1. Y4PSe3 (space group No. 65): r2SCAN daylight transmittance of a 10 nm film 77 %, spectral width of the hyperbolic regime 0.00 eV, interband ε_2 averaged over 800–2500 nm 16